Simulation summary

r²SCAN+U gives PuLa3Cs3O8 [No. 166] a La quadrupolar coupling constant CQ (absolute value) of 123 MHz and a highest nuclear quadrupole resonance frequency of lanthanum of 26.3 MHz. r2SCAN predicts that In3Ti4Zr [No. 123] has a Ti quadrupolar coupling constant CQ (absolute value) of 11.1 MHz and a highest nuclear quadrupole resonance frequency of titanium of 2.33 MHz. r2SCAN predicts that Ru5Zr2GeSi2 [No. 127] has a Ge quadrupolar coupling constant CQ (absolute value) of 33.9 MHz, a highest nuclear quadrupole resonance frequency of germanium of 5.66 MHz, a silicon electric field gradient (Vzz) of 0.59 ×10²¹ V/m² and a η of the EFG at Si of 0.29. r²SCAN+rVV10 gives HfH2P2O6 [No. 147] a H quadrupolar coupling constant CQ (absolute value) of 0.120 MHz, a highest nuclear quadrupole resonance frequency of hydrogen of 0.090 MHz, a phosphorus electric field gradient (Vzz) of -3.34 ×10²¹ V/m², a η of the EFG at P of 0.00, an oxygen electric field gradient (Vzz) of 8.85 ×10²¹ V/m² and a η of the EFG at O of 0.07. r2SCAN predicts that AuMg2Sr2 [No. 15] has a Mg quadrupolar coupling constant CQ (absolute value) of 4.68 MHz and a highest nuclear quadrupole resonance frequency of magnesium of 1.35 MHz. r2SCAN gives Al6Ga2Mn [No. 189] a Ga quadrupolar coupling constant CQ (absolute value) of 25.5 MHz and a highest nuclear quadrupole resonance frequency of gallium of 12.7 MHz. r2SCAN predicts that CuZn5Ga [C2/c] has a Ga quadrupolar coupling constant CQ (absolute value) of 25.7 MHz and a highest nuclear quadrupole resonance frequency of gallium of 13.4 MHz. r2SCAN gives InPtBa [No. 12] an In quadrupolar coupling constant CQ (absolute value) of 236 MHz and a highest nuclear quadrupole resonance frequency of indium of 37.9 MHz. r2SCAN predicts that RuNiHf2Sb2 [No. 122] has a Ni quadrupolar coupling constant CQ (absolute value) of 0.656 MHz, a highest nuclear quadrupole resonance frequency of nickel of 0.328 MHz, a ruthenium electric field gradient (Vzz) of 0.36 ×10²¹ V/m², a η of the EFG at Ru of 0.00, a Ru quadrupolar coupling constant CQ (absolute value) of 4.03 MHz and a highest nuclear quadrupole resonance frequency of ruthenium of 1.21 MHz. r2SCAN gives TaTiLaGe2 [No. 119] a Ti quadrupolar coupling constant CQ (absolute value) of 17.5 MHz, a highest nuclear quadrupole resonance frequency of titanium of 3.74 MHz, a tantalum electric field gradient (Vzz) of 2.15 ×10²¹ V/m², a η of the EFG at Ta of 0.00, a Ta quadrupolar coupling constant CQ (absolute value) of 165 MHz and a highest nuclear quadrupole resonance frequency of tantalum of 35.3 MHz. r2SCAN predicts that Sn4ZnNi3La2 [No. 115] has a Zn quadrupolar coupling constant CQ (absolute value) of 7.38 MHz and a highest nuclear quadrupole resonance frequency of zinc of 2.21 MHz. r²SCAN+rVV10 gives NpMnRbS4 [No. 11] a Mn quadrupolar coupling constant CQ (absolute value) of 41.4 MHz and a highest nuclear quadrupole resonance frequency of manganese of 11.7 MHz.